r2SCAN gives Hf₅RuZn₄ (space group No. 123) an energy above the ground-state hull of 20 meV per atom, an E_coh of 4.75 eV per atom, a total DOS at the Fermi energy of 0.28 per eV per atom, a bare Sommerfeld coefficient of 6.7 mJ/(mol K²), a D_calc of 11.93 g/cm3 and a ΔEf with SOC of -0.353 eV per atom.
PBEsol+DMFT gives CrV3P4 (space group Pm) (-1% biaxial strain in the (001) plane) an electronic specific heat coefficient of 13.104 mJ/(mol K²).
PBEsol+DMFT predicts that Ni₈Sb(001) (space group No. 139) (7.2 Å thick film) has an electronic specific heat coefficient of 162.72 mJ/(mol K²).
r2SCAN gives Lu2Fe3Si5 (space group P4/mnc) an energy above the ground-state hull of 0.0 meV per atom, an E_coh of 5.15 eV per atom, a total DOS at the Fermi energy of 0.32 per eV per atom, a bare Sommerfeld coefficient of 7.6 mJ/(mol K²) and a D_calc of 7.83 g/cm3.
r2SCAN gives Sc3S4 (space group Cmmm) an energy above the ground-state hull of 6 meV per atom, an E_coh of 5.63 eV per atom, a total DOS at the Fermi energy of 0.26 per eV per atom, a bare Sommerfeld coefficient of 4.27 mJ/(mol K²) and a D_calc of 3.13 g/cm3.
r²SCAN+rVV10 gives melt-quenched amorphous tin zinc oxide (Zn/(Sn+Zn) = 0.37) (remark: a learned potential made the glass) a phonon entropy at 300 K of 2.49 k_B per atom and a zero-point energy per atom of 65.6 meV per atom.
r2SCAN gives Y₃IrCu₂Al₃ (space group No. 189) an energy above the ground-state hull of 38 meV per atom, an E_coh of 4.86 eV per atom, a total DOS at the Fermi energy of 0.91 per eV per atom, a bare Sommerfeld coefficient of 19.35 mJ/(mol K²), a D_calc of 6.38 g/cm3 and a ΔEf with SOC of -0.629 eV per atom.
r2SCAN gives CsZr2(AsO4)3 (space group R-3c) a lattice vibrational entropy at 50 K of 47 J/(mol K), a lattice vibrational entropy at 100 K of 128 J/(mol K), a lattice vibrational entropy at 200 K of 279 J/(mol K), a lattice vibrational entropy at 298 K of 400 J/(mol K), a lattice vibrational entropy at 600 K of 661 J/(mol K) and a lattice vibrational entropy at 1000 K of 877 J/(mol K).
PBEsol+DMFT gives Sc₂Mn₂Al (space group No. 71) an electronic specific heat coefficient of 19.955 mJ/(mol K²).
PBEsol+DMFT gives Zr₂Co₃Ni₃ (space group No. 47) an electronic specific heat coefficient of 51.856 mJ/(mol K²).
r²SCAN+rVV10 gives MgZnTe2 (space group R3m) a constant-volume heat capacity at 50 K of 40.4 J/(mol K), a constant-volume heat capacity at 100 K of 69.2 J/(mol K), a constant-volume heat capacity at 200 K of 89.2 J/(mol K), a constant-volume heat capacity at 298 K of 94.8 J/(mol K), a constant-volume heat capacity at 600 K of 98.4 J/(mol K) and a constant-volume heat capacity at 1000 K of 99.2 J/(mol K).
r2SCAN gives Nb2CrSi6 (space group C222) an energy above the ground-state hull of 65 meV per atom, an E_coh of 5.31 eV per atom, a total DOS at the Fermi energy of 0.15 per eV per atom, a bare Sommerfeld coefficient of 3.15 mJ/(mol K²) and a D_calc of 5.44 g/cm3.
PBEsol+DMFT gives TiIr (space group P4/mmm) an electronic specific heat coefficient of 5.662 mJ/(mol K²).
PBEsol+DMFT predicts that Ru₂Rh₂Co (space group No. 160) has an electronic specific heat coefficient of 26.435 mJ/(mol K²).
r2SCAN gives RaMgSi (space group No. 129) an energy above the ground-state hull of 0.0 meV per atom, an E_coh of 2.98 eV per atom, a total DOS at the Fermi energy of 0.09 per eV per atom, a bare Sommerfeld coefficient of 0.63 mJ/(mol K²), a D_calc of 5.14 g/cm3 and a ΔEf with SOC of -0.370 eV per atom.
r2SCAN predicts that hafnium(IV) nitride (Hf3N4) (space group No. 227) has a constant-volume heat capacity at 50 K of 26.6 J/(mol K), a constant-volume heat capacity at 100 K of 59.5 J/(mol K), a constant-volume heat capacity at 200 K of 105.0 J/(mol K), a constant-volume heat capacity at 298 K of 132.3 J/(mol K), a constant-volume heat capacity at 600 K of 161.7 J/(mol K) and a constant-volume heat capacity at 1000 K of 169.4 J/(mol K).
r2SCAN gives LaAg₃Ti₄O₁₂ (space group No. 204) an energy above the ground-state hull of 22 meV per atom, an E_coh of 5.79 eV per atom, a total DOS at the Fermi energy of 0.26 per eV per atom, a bare Sommerfeld coefficient of 12.2 mJ/(mol K²) and a D_calc of 6.28 g/cm3.
r²SCAN+rVV10 predicts that bismuth selenide (Bi2Se3) (space group No. 11) has a constant-volume heat capacity at 50 K of 66.0 J/(mol K), a constant-volume heat capacity at 100 K of 102.5 J/(mol K), a constant-volume heat capacity at 200 K of 118.5 J/(mol K), a constant-volume heat capacity at 298 K of 122.0 J/(mol K), a constant-volume heat capacity at 600 K of 124.0 J/(mol K) and a constant-volume heat capacity at 1000 K of 124.5 J/(mol K). Experimentally, Bi2Se3 (R-3m) has a heat capacity of 124.3 J/(mol K) (298 K).
r²SCAN, harmonic, at constant volume gives MgTi4N5 (space group C2/m) a CV(298 K) from r2SCAN harmonic phonons of 181 J/(mol K).
PET-OMat, harmonic, on a structure that the potential relaxed and DFT didn't predicts that Y2ZnRuO6 (space group P21/c) has an edge ratio ν_high/ν_low of the lowest-lying vibrational band gap predicted by an ML potential (1 for a gapless spectrum) of 1.03, a MLIP zero-point energy E_ZPE of 58.4 meV per atom and a vibrational entropy at 298 K from a machine-learning potential of 211 J/(mol K).
r2SCAN gives Mg₂Ni (space group No. 140) an energy above the ground-state hull of 0.0 meV per atom, an E_coh of 2.81 eV per atom, a total DOS at the Fermi energy of 0.32 per eV per atom, a bare Sommerfeld coefficient of 2.28 mJ/(mol K²) and a D_calc of 3.54 g/cm3. Experimentally, Mg2Ni (Mg2Ni type, P6222) has a density of 3.46 g/cm³.
PBEsol+DMFT predicts that RhPd₄Zn₅ (space group No. 123) (+1% [001] uniaxial strain) has an electronic specific heat coefficient of 6.67 mJ/(mol K²).
r2SCAN gives SrLa₂Ag₆ (space group No. 191) an energy above the ground-state hull of 22 meV per atom, an E_coh of 3.26 eV per atom, a total DOS at the Fermi energy of 0.70 per eV per atom, a bare Sommerfeld coefficient of 14.76 mJ/(mol K²) and a D_calc of 7.39 g/cm3.
r2SCAN gives zinc tetraborate (ZnB4O7) (space group No. 63) a lattice vibrational entropy at 50 K of 2 J/(mol K), a lattice vibrational entropy at 100 K of 16 J/(mol K), a lattice vibrational entropy at 200 K of 58 J/(mol K), a lattice vibrational entropy at 298 K of 106 J/(mol K), a lattice vibrational entropy at 600 K of 244 J/(mol K) and a lattice vibrational entropy at 1000 K of 376 J/(mol K).